Calculated properties

BaScGa (P4/nmm) was studied in SevenNet-l3i5 (machine-learned potential) (remark: doubtful: it relaxed to a cell whose proportions differ from the given one's by over 8%), where its lowest zone-center optical phonon frequency (negative if imaginary) equals 56.23 cm-1.
BaMgYWO6 (#8) was studied in r2SCAN meta-GGA, where its lowest zone-center optical phonon frequency (negative if imaginary) equals 122.2 cm-1.
Within SevenNet-l3i5 (machine-learned potential), ScNaSSe (#160) is found to have a lowest zone-center optical phonon frequency (negative if imaginary) of 78.42 cm-1.
Within PET-OMAD-S (machine-learned potential), the potassium tin hydride KSnH (#40) ((001) in-plane biaxial strain of -2%) is found to have a lowest zone-center optical phonon frequency (negative if imaginary) of 43.89 cm-1.
TiCoGe (P-62m) (-3.6% uniaxial strain along [11-20], other dimensions held) was studied in r2SCAN meta-GGA, where its lowest zone-center optical phonon frequency (negative if imaginary) equals 37.67 cm-1.
Within DFT (PBEsol), KNbO3 (Amm2) (+2.4% biaxial strain in the (001) plane, other dimensions held) is found to have a lowest zone-center optical phonon frequency (negative if imaginary) of -214.5 cm-1, an average ε∞ of 5.394 and a directionally averaged long-wavelength refractive index of 2.322. Experimentally, unstrained KNbO3 (Amm2) has an electronic permittivity of 4.69 and a refractive index of 2.3.
Within DFT (PBEsol), AlB2N3 (#36) (at p = 12 GPa) is found to have a lowest zone-center optical phonon frequency (negative if imaginary) of 199.0 cm-1, an average lattice thermal conductivity at 300 K of 136.3 W/mK and a mean κ_lat of the monoisotopic crystal at T = 300 K of 142.8 W/mK.
SrAu2Al (R-3m) was studied in PET-MAD-S 1.6 (machine-learned potential), where its lowest zone-center optical phonon frequency (negative if imaginary) equals 84.48 cm-1.
Within MACE-MPA-0 (machine-learned potential), FePSe (#31) (remark: doubtful: it relaxed to a cell whose proportions differ from the given one's by over 8%) is found to have a lowest zone-center optical phonon frequency (negative if imaginary) of 129.2 cm-1.
Li2Mg2TlGaO6 (#5) was studied in r2SCAN meta-GGA, where its lowest zone-center optical phonon frequency (negative if imaginary) equals 127.2 cm-1, its average ε∞ equals 4.010 and its directionally averaged long-wavelength refractive index equals 2.003.
Within DFT-LDA, Mg2Ni3Si Laves phase is found to have a lowest zone-center optical phonon frequency (negative if imaginary) of 131.2 cm-1.
Within r²SCAN+D3(BJ), Zr3S2Se4 (P-3m1) is found to have a lowest zone-center optical phonon frequency (negative if imaginary) of 21.40 cm-1.
Within r2SCAN meta-GGA, In2SbTe (#123) is found to have a lowest zone-center optical phonon frequency (negative if imaginary) of 29.88 cm-1.
Within DFT-LDA, NaCl-type gallium(III) nitride ((111) in-plane biaxial strain of -1%) is found to have a lowest zone-center optical phonon frequency (negative if imaginary) of 264.3 cm-1.
ordered Mg0.5Zn1.5Pd (#191) was studied in HSE06 hybrid DFT, where its lowest zone-center optical phonon frequency (negative if imaginary) equals 26.66 cm-1.
ordered Mg0.75Zn0.25S0.25Te0.75 (#160) was studied in r2SCAN meta-GGA, where its lowest zone-center optical phonon frequency (negative if imaginary) equals 61.62 cm-1.
Within DFT (PBEsol), intermetallic MoPt4 (#87) ((001) in-plane biaxial strain of -1%) is found to have a lowest zone-center optical phonon frequency (negative if imaginary) of 122.7 cm-1.
Bi2Te2Se (#71) was studied in DFT-LDA, where its lowest zone-center optical phonon frequency (negative if imaginary) equals -30.18 cm-1.
Within DFT (PBEsol), ordered Mg0.25Cd0.75S (#156) is found to have a lowest zone-center optical phonon frequency (negative if imaginary) of 34.87 cm-1, an average lattice thermal conductivity at 300 K of 9.841 W/mK, a phonon thermal conductivity κph in the plane normal to c at 300 K of 11.15 W/mK and a mean κ_lat of the monoisotopic crystal at T = 300 K of 10.21 W/mK.
Heusler TiCo2Al (#225) (+2% strain along the [110] axis, no transverse cell relaxation) was studied in SevenNet-l3i5 (machine-learned potential), where its lowest zone-center optical phonon frequency (negative if imaginary) equals 138.1 cm-1.
intermetallic La2Ir (#164) was studied in HSE06 hybrid DFT, where its lowest zone-center optical phonon frequency (negative if imaginary) equals 79.05 cm-1.
Within r²SCAN+D3(BJ), H4GeNCl3 (R3) (at 1 GPa) is found to have a lowest zone-center optical phonon frequency (negative if imaginary) of 48.02 cm-1.
PtPbBiO6 (P312) (+1.2% biaxial strain in the (0001) plane) was studied in DFT (PBEsol), where its lowest zone-center optical phonon frequency (negative if imaginary) equals 65.62 cm-1.
Within MACE-MPA-0 (machine-learned potential), Ti2PdAu3 (P4mm) is found to have a lowest zone-center optical phonon frequency (negative if imaginary) of 70.21 cm-1.